C8H8CaO8 (P-1) was studied in r2SCAN+rVV10 shifted to the HSE06 gap, where its refractive index at 589 nm (at 49° from c) equals 1.50, its refractive index at 589 nm (at 26° from b) equals 1.96 and its refractive index at 589 nm (at 44° from c) equals 1.98.
Within r2SCAN shifted to the HSE06 gap, ThSm2S5 (Pnma) is found to have a refractive index at 589 nm (along a) of 2.86, a refractive index at 589 nm (along b) of 2.88 and a refractive index at 589 nm (along c) of 2.83.
Within r2SCAN+U shifted to the HSE06 gap, LuMnF6 (I4/mmm) is found to have a refractive index at 589 nm (across c) of 1.49 and a refractive index at 589 nm (along c) of 1.42.
FeCoLaSrO6 (Cm) was studied in r2SCAN+U shifted to the HSE06 gap, where its refractive index at 589 nm (at 26° from c) equals 2.46, its refractive index at 589 nm (along b) equals 2.68 and its refractive index at 589 nm (at 61° from a) equals 2.58.
OsTl4O5 (I4) was studied in r2SCAN+rVV10 shifted to the HSE06 gap, where its refractive index at 589 nm (across c) equals 1.90 and its refractive index at 589 nm (along c) equals 2.54.
Np2YTl3Te6 (C2/m) was studied in r2SCAN+rVV10 shifted to the HSE06 gap, where its refractive index at 589 nm (perpendicular to the ab plane) equals 3.26, its refractive index at 589 nm (along b) equals 3.54 and its refractive index at 589 nm (along a) equals 4.39.
Within r2SCAN shifted to the HSE06 gap, Ta3HfLaO11 (C2) is found to have a refractive index at 589 nm (along b) of 2.11, a refractive index at 589 nm (along a) of 2.12 and a refractive index at 589 nm (along c) of 2.13.
SrPH (P2_1/m) was studied in r2SCAN shifted to the HSE06 gap, where its refractive index at 589 nm (at 39° from a) equals 2.58, its refractive index at 589 nm (along b) equals 2.73 and its refractive index at 589 nm (at 32° from c) equals 2.75.
InLa3Te6 (Cmc2_1) was studied in r2SCAN+rVV10 shifted to the HSE06 gap, where its refractive index at 589 nm (along a) equals 3.60, its refractive index at 589 nm (along b) equals 3.36 and its refractive index at 589 nm (along c) equals 3.60.
In2Sr3As4 (Pnnm) was studied in r2SCAN+rVV10 shifted to the HSE06 gap, where its refractive index at 589 nm (along a) equals 3.32, its refractive index at 589 nm (along b) equals 3.62 and its refractive index at 589 nm (along c) equals 3.79.
Ag3Zn2F7 (I4/mmm) was studied in r2SCAN shifted to the HSE06 gap, where its refractive index at 589 nm (across c) equals 1.67 and its refractive index at 589 nm (along c) equals 1.68.
Sr2SnS4 (Ama2) was studied in r2SCAN+rVV10 shifted to the HSE06 gap, where its refractive index at 589 nm (along a) equals 2.33, its refractive index at 589 nm (along b) equals 2.30 and its refractive index at 589 nm (along c) equals 2.38.
Within r2SCAN+U shifted to the HSE06 gap, FeOF (P41212) is found to have a refractive index at 589 nm (across c) of 2.09 and a refractive index at 589 nm (along c) of 2.10.
Within r2SCAN shifted to the HSE06 gap, BaK2P2O7 (R32) is found to have a refractive index at 589 nm (across c) of 1.55 and a refractive index at 589 nm (along c) of 1.54.
AcCe2Rb3S6 (C2/m) was studied in r2SCAN+rVV10 shifted to the HSE06 gap, where its refractive index at 589 nm (perpendicular to the ab plane) equals 1.95, its refractive index at 589 nm (along b) equals 2.05 and its refractive index at 589 nm (along a) equals 2.05.
Within r2SCAN+rVV10 shifted to the HSE06 gap, Cd2TeS (P-4m2) is found to have a refractive index at 589 nm (across c) of 2.67 and a refractive index at 589 nm (along c) of 2.77.